Compound	Symmetry	System	Functional	Remark	Result	observed
Al2 Ca3 O6	I4/mmm	H interstitial	DD-RSH-CAM	-	(+1/−1) CTL above the VBM 2.97 eV; (+1/−1) CTL below the CBM 2.91 eV	-
Dy1 O2 Rb1	R3̄m	O vacancy	r²SCAN with HSE06 band edges	further charges may be stable; 4f levels left out	(+2/+1) CTL above the VBM 2.67 eV; (+2/+1) CTL below the CBM 2.41 eV; (+1/0) CTL above the VBM 4.21 eV; (+1/0) CTL below the CBM 0.86 eV	-
S3 Y2	Pnma	Y-site Tm, crystallographic site 4c, frac. coords. [0.01, 0.25, 0.19]	r²SCAN with HSE06 band edges	4f levels left out	(+1/0) CTL above the VBM 0.03 eV; (+1/0) CTL below the CBM 1.42 eV	-
In2 Se6 Zn3	R3	Se vacancy, at (0, 0, 0.3), Wyckoff 3a	HSE	further charges may be stable	(+2/0) CTL above the VBM 1.19 eV; (+2/0) CTL below the CBM 0.70 eV	-
Hf2 N2 S1	Immm	Hf-site Al	DD-RSH-CAM	-	(+3/+2) CTL above the VBM 0.54 eV; (+3/+2) CTL below the CBM 2.99 eV; (+2/−1) CTL above the VBM 0.60 eV; (+2/−1) CTL below the CBM 2.93 eV	-
h-BN	P6₃/mmc	N-site S	r²SCAN+rVV10 with HSE06 band edges	The perfect crystal gains by a distortion that a defect or a carrier set off in another calculation, so it is probably unstable at 0 K, and these numbers are for the undistorted form	(+1/0) CTL above the VBM 3.93 eV; (+1/0) CTL below the CBM 0.94 eV; (0/−1) CTL above the VBM 4.60 eV; (0/−1) CTL below the CBM 0.27 eV	BN (cubic, F-43m): defect level below the conduction band = 0.32 eV (single crystal, for S, donor, activation energy)
wurtzite AlN	-	N vacancy	PBE0	-	(+3/+2) CTL above the VBM 1.19 eV; (+2/+1) CTL above the VBM 1.30 eV; (+1/0) CTL above the VBM 4.62 eV; (0/−1) CTL above the VBM 5.16 eV; (−1/−2) CTL above the VBM 5.76 eV	-
A-La₂O₃	-	N–Zr complex (N_O–Zr_La)	PBE0	the host may rearrange around N_O–Zr_La(+5); N_O–Zr_La(+5) may not be converged	(+5/+3) CTL above the VBM 1.98 eV	-
KBePO4	Pna21	Cl on O's site, site 4a at 0.25 0.04 0.23	HSE	-	(+1/−1) CTL above the VBM 4.58 eV; (+1/−1) CTL below the CBM 2.63 eV	-
SrIn2O4	Pnma	O vacancy, site 4c at 0.48 0.25 0.28	DD-RSH-CAM	further charges may be stable	(+2/+1) CTL above the VBM 3.36 eV; (+2/+1) CTL below the CBM 1.24 eV; (+1/0) CTL above the VBM 3.59 eV; (+1/0) CTL below the CBM 1.00 eV	-
anatase TiO₂	I4₁/amd	Y–Y complex (Y_Ti–Y_Ti)	HSE	-	(0/−1) CTL above the VBM 1.09 eV; (0/−1) CTL below the CBM 2.56 eV; (−1/−2) CTL above the VBM 1.11 eV; (−1/−2) CTL below the CBM 2.54 eV	-
a-In0.1429Ga0.1429Zn0.1429O0.5714	-	interstitial B, site-averaged	HSE	this method failed its lab check; a learned potential made the glass; only 1 of 6 sites gave a value	(+3/+1) CTL above the VBM 2.88 eV; (+3/+1) CTL below the CBM -0.09 eV	-
NaBa4Sb3O12	Im-3m	Na vacancy	r²SCAN with HSE06 band edges	further charges may be stable	(0/−1) CTL above the VBM 0.68 eV; (0/−1) CTL below the CBM 2.90 eV	-
monoclinic HfO2	P21/c	Ba on Hf's site next to Nb on Hf's site	HSE	-	(−1/−2) CTL above the VBM 4.26 eV; (−1/−2) CTL below the CBM 1.43 eV; (−2/−3) CTL above the VBM 5.06 eV; (−2/−3) CTL below the CBM 0.63 eV	-
Cu2 Ge1 Hg1 S2 Se2	C2	Ge-site Al	HSE	-	(0/−1) CTL above the VBM 0.02 eV; (0/−1) CTL below the CBM 0.74 eV	-
monoclinic ZrO₂	P2₁/c	N–Ta complex (N_O–Ta_Zr)	PBE0	-	(+5/+3) CTL above the VBM 1.60 eV; (+3/0) CTL above the VBM 1.96 eV; (0/−1) CTL above the VBM 5.32 eV	-
Se4 Tl3 V1	I4̄3m	vanadium-site Si	r²SCAN+rVV10 with HSE06 band edges	further charges may be stable	(+3/+1) CTL above the VBM 0.33 eV; (+3/+1) CTL below the CBM 1.97 eV; (+1/−1) CTL above the VBM 0.48 eV; (+1/−1) CTL below the CBM 1.82 eV	-
Ba1 O3 Zr1	R3̄c	Zr interstitial	r²SCAN with HSE06 band edges	-	(0/−1) CTL above the VBM 4.25 eV; (−1/−2) CTL above the VBM 4.61 eV	-
Be5Te3Se2	I-4m2	interstitial Te	HSE	further charges may be stable	(+2/0) CTL above the VBM 0.15 eV; (+2/0) CTL below the CBM 2.51 eV	-
CdSO₄·H₂O	P2₁/c	Cd-site In	r²SCAN with HSE06 band edges	-	(+1/−1) CTL above the VBM 4.28 eV; (+1/−1) CTL below the CBM 1.35 eV	-
Al2 Ca5 Sb6	Pbam	Sb-site Te, Wyckoff site 4h, x = 0.16, y = 0.09, z = 0.5	DD-RSH-CAM	further charges may be stable	(+1/0) CTL above the VBM 0.60 eV; (+1/0) CTL below the CBM 0.02 eV	-
MgO	Fm-3m	Na on Mg's site next to Ti on Mg's site	r²SCAN	-	(+1/0) CTL above the VBM 3.04 eV; (0/−1) CTL above the VBM 4.67 eV	-
F13 Hf2 Na5	C2/m	F interstitial	HSE	further charges may be stable	(+1/0) CTL above the VBM 0.91 eV; (+1/0) CTL below the CBM 8.11 eV; (0/−1) CTL above the VBM 1.76 eV; (0/−1) CTL below the CBM 7.26 eV	-
orthorhombic BeSiN₂	-	Be-site Fe	r²SCAN with HSE06 band edges	-	(+2/+1) CTL above the VBM 0.27 eV; (+2/+1) CTL below the CBM 6.23 eV; (+1/0) CTL above the VBM 2.71 eV; (+1/0) CTL below the CBM 3.79 eV; (0/−1) CTL above the VBM 4.81 eV; (0/−1) CTL below the CBM 1.69 eV	-
cubic K₃Sb	-	Sb-site Se	HSE	-	(+1/0) CTL above the VBM 1.46 eV; (+1/0) CTL below the CBM 0.01 eV	-
tetragonal zircon BiVO4	I41/amd	interstitial Bi	r²SCAN with HSE06 band edges	further charges may be stable	(+3/+2) CTL above the VBM 3.10 eV; (+3/+2) CTL below the CBM 0.65 eV	-
O3 Sr2 Zn1	Pnma	Sr-on-Zn antisite	r²SCAN with HSE06 band edges	-	(+1/0) CTL above the VBM 0.59 eV; (+1/0) CTL below the CBM 3.71 eV	-
InGa3As4	P-43m	O on As's site	r²SCAN+rVV10 with HSE06 band edges	-	(+1/−1) CTL above the VBM 0.69 eV; (+1/−1) CTL below the CBM 0.31 eV	-
Mo3 O12 Y2	P4̄2₁m	Mo-on-Y antisite	r²SCAN with HSE06 band edges	-	(+3/+2) CTL above the VBM 1.22 eV; (+3/+2) CTL below the CBM 3.80 eV; (+2/+1) CTL above the VBM 1.99 eV; (+2/+1) CTL below the CBM 3.03 eV; (+1/0) CTL above the VBM 3.75 eV; (+1/0) CTL below the CBM 1.27 eV	-
S3 Se1 Zn4	P4̄3m	S-on-Zn antisite	HSE	-	(+2/+1) CTL above the VBM 0.22 eV; (+2/+1) CTL below the CBM 2.84 eV; (+1/0) CTL above the VBM 0.74 eV; (+1/0) CTL below the CBM 2.32 eV; (0/−1) CTL above the VBM 1.87 eV; (0/−1) CTL below the CBM 1.19 eV	-
Mg3 Se1 Te2	Cc	Mg-site Li, at (0, 0.07, 0), Wyckoff 4a	DD-RSH-CAM	further charges may be stable	(0/−1) CTL above the VBM 0.86 eV; (0/−1) CTL below the CBM 3.06 eV	-
La4 O12 Zr3	P1	La-site Mg, at (0.56, 0.09, 0.26), Wyckoff 1a	DD-RSH-CAM	-	(+2/+1) CTL above the VBM 1.80 eV; (+2/+1) CTL below the CBM 4.77 eV; (+1/−1) CTL above the VBM 1.91 eV; (+1/−1) CTL below the CBM 4.66 eV	-